Calculated properties

Calculations on Ce3Ni13B2 (P6/mmm) with r2SCAN yield a distance between the nearest nickel and boron atoms of 2.03 angstrom, a minimum Ni–Ni interatomic distance of 2.44 angstrom, a distance between the nearest cerium and boron atoms of 2.84 angstrom and a distance between the nearest cerium and nickel atoms of 2.84 angstrom. Calculations on cubic antiperovskite Ca3AsN with r2SCAN yield a vibrational frequency with the highest IR intensity of 368 cm^-1, a maximum IR mode intensity of 3799 km/mol, a sum of IR intensities of 5252 km/mol and a highest longitudinal-optic (LO) polar mode frequency of 475 cm^-1. Calculations on Y6PdAl2 (P4_2/mnm) with r2SCAN yield an unscreened free-carrier plasma energy ħω_p of 1.94 eV, an energy of the lowest plasmon mode of 12.25 eV, a Q_LSP (−ε′/ε″) at 633 nm of 0.22, a fraction of incident sunlight absorbed by an opaque specimen of 42 %, a T_vis of a 10 nm film of 31 % and a width of the photon-energy range with hyperbolic dispersion of 0.00 eV. With HSE06, we obtain for Ba2AlV2F11 (P3_2) a max abs(m) in V atomic spheres of 2.23 μ_B. With r2SCAN, we obtain for Ag2InGaS4 (I-4) a powder d_eff of 16.3 pm/V, a maximum SHG coefficient d for parallel pump and harmonic polarizations of 22.3 pm/V and a nonlinear optical Miller delta δ_M of 0.104 pm/V. Calculations on TlZnInCl4 (P2_1/m) with r2SCAN+rVV10 yield a shear modulus G of 5.4 GPa, an elastic modulus of 14.8 GPa, a ν of 0.36, a density of 4.52 g cm⁻³, a modulus of hydrostatic compression of 17.9 GPa and a universal elastic anisotropy (A_U) of 5.0. With r2SCAN+rVV10 with HSE06 band edges, we obtain for Au(001) on a B2O3(01−11) (trigonal boria type) substrate an n-type barrier height of 3.67 eV. With r2SCAN, we obtain for Y2Rh4AlGe3 (P-4m2) a bulk modulus B_0 of 151 GPa. Calculations on TiVIr2 (Cmcm) with r2SCAN yield a Fermi-level density of states g(E_F) in the presence of SOC of 0.53 per eV per atom and a cohesion energy calculated with SO coupling of 6.31 eV atom⁻¹. Calculations on La2MgAg (P4/mmm) with r2SCAN yield a Drude plasma energy ħΩ_p of 3.64 eV, a r.m.s. Fermi speed of 3.86 ×10⁵ m/s, a ρλ of 15.6 ×10⁻¹⁶ Ω m², a ħω_p,min of 3.51 eV, a largest intraband plasma frequency of 3.71 eV and a ρλ product along the best axis of 14.8 ×10⁻¹⁶ Ω m². With r2SCAN+rVV10, we obtain for Al2O3-TiO2 glass (38.7 mol% TiO2, balance Al2O3) (remark: a learned potential made the glass) a density of 3.393 g cm⁻³, a Young's modulus E of 147.106 GPa, an avg. CN of cations of 4.929, a mean nearest-neighbour bond distance of 1.850 angstrom and a ΔE_form of -3.234 eV atom⁻¹. With r2SCAN, we obtain for LaAg2Zn10 (Fmmm) a Drude plasma energy ħΩ_p of 4.90 eV, a r.m.s. Fermi speed of 6.66 ×10⁵ m/s, a ρλ of 15.1 ×10⁻¹⁶ Ω m², a ħω_p,min of 4.29 eV, a largest intraband plasma frequency of 5.70 eV and a ρλ product along the best axis of 12.7 ×10⁻¹⁶ Ω m². Measurements on Ca12Al14O33 (I-43d) find a band gap of 7.0 eV (stoichiometric insulating C12A7, approximate). With HSE06, we obtain for Ca12Al14O33 (I-4) a computed bandgap energy of 3.24 eV. Calculations on DyCoH6 (R-3m) with r2SCAN shifted to the HSE06 gap (remark: 4f levels left out) yield a computed excess of the optical onset over the energy gap of 1.08 eV, a direct absorption onset at α = 10 μm⁻¹ of 3.86 eV, an optical absorption coefficient for vertical transitions at a wavelength of 589 nm of 0.00 per μm and an ideal solar cell efficiency η (thickness L = 0.5 μm, direct absorption) of 0.8 %. Calculations on NiPd3Zn12 (P4/mmm) with r2SCAN yield a 3d-projected local density of states at the Fermi level per eV per nickel atom of 0.55, a 4d-projected local density of states at the Fermi level per eV per palladium atom of 0.15 and a 3d-projected local density of states at the Fermi level per eV per zinc atom of 0.007. With r2SCAN+rVV10 with HSE06 band edges, we obtain for In(101) on a Ta3N5(110) (pseudobrookite type) substrate an n-type barrier height of 0.22 eV. With r2SCAN, we obtain for Rb2CrO4 (Pnma) a distance between the nearest chromium and oxygen atoms of 1.64 angstrom and a distance between the nearest rubidium and oxygen atoms of 2.84 angstrom. With r2SCAN, we obtain for BaPdGaGe2 (I-4m2) a reflectivity (450 nm) of 52 %, a reflectivity (550 nm) of 53 %, a reflectivity (633 nm) of 59 % and a reflectivity (650 nm) of 60 %. With r2SCAN with spin–orbit coupling, we obtain for alpha-WO3 (P4/nmm) a valence-band spin splitting Δ_v of 0.00 meV, a linear-in-k valence-band spin-splitting parameter of 0.00 eV Å, a conduction-band spin splitting of 0.00 meV and a SOC-induced spin-splitting parameter α (conduction band) of 0.00 eV Å. With r2SCAN with spin–orbit coupling, we obtain for p-type conduction in SrInAsO (P6_3mc) a highest power factor normalised by the relaxation time at 300 K with a Seebeck coefficient of magnitude no less than 100 microvolts per K of 4.2 ×10¹⁰ W/(m K² s) and a highest power factor normalised by the relaxation time at 600 K with a Seebeck coefficient of magnitude no less than 100 microvolts per K of 19 ×10¹⁰ W/(m K² s). Calculations on InGeSe (R-3m) with HSE06 yield a computed bandgap energy of 0.75 eV. With r2SCAN shifted to the HSE06 gap, we obtain for K2CaZr3O8 (R3m) a n_∞ of 1.78, an optical dielectric constant of 3.17, a refractive index at a wavelength of 589 nm of 1.81, a birefringence Δn at long wavelengths of 0.144, a birefringence Δn at 589 nm of 0.155 and an Abbe coefficient of 39. With HSE06, we obtain for AgAuIn3AsTe4 (C2) a computed direct band gap of 0.95 eV. Calculations on Pt3Sn2Bi (Cmcm) with r2SCAN yield a mean atomic volume of 21.2 A^3/atom. With HSE06, we obtain for the (110) facet of Cu2MgSnTe4 (I-4) (Te-terminated, with CuMg beneath, from the bulk band edges) a surface ionization potential of 5.73 eV. Calculations on RhMoO4 (I41md) with r2SCAN+U yield a hull distance of 0.0 meV per atom and a density of 6.68 g cm⁻³. Calculations on conduction electrons in stannite-type CuZn2GaSe4 with HSE06 with spin–orbit coupling yield a Seebeck coefficient at 300 K and a carrier concentration of 1e+18 cm⁻³ of -234 μV/K, a Seebeck coefficient at 300 K and a carrier concentration of 1e+19 cm⁻³ of -82 μV/K and a Seebeck coefficient at 300 K and a carrier concentration of 1e+20 cm⁻³ of -22 μV/K. Calculations on La2IrGaSb (P4/mmm) with HSE06 (remark: doubtful: it includes the strain energy of another functional's geometry) yield a formation energy of -0.94 eV atom⁻¹. With r2SCAN+DMFT at 600 K, we obtain for Cu5Cr2O10 (P-1) a percentage of magnetic-ion-derived states at the poorer edge of the DMFT gap E_g, reported as 0 if E_g is zero or set by a wide band of 0.00 %. Calculations on C10H6Te2 (P-1) with r2SCAN+rVV10 yield a hull distance of 300 meV per atom, a cohesive energy of 5.15 eV atom⁻¹, a density of 2.82 g cm⁻³ and a SOC-corrected formation energy of 0.195 eV atom⁻¹. With r2SCAN, we obtain for K12Hg2BiTe5 (R-3m) a r2SCAN electronic dielectric constant of 4.26. Calculations on AlPSiS (P3m1) with MACE-MPA-0+D3(BJ) (machine-learned potential) yield an elastic modulus C44 of 13.36 GPa and a ν_H of 0.281.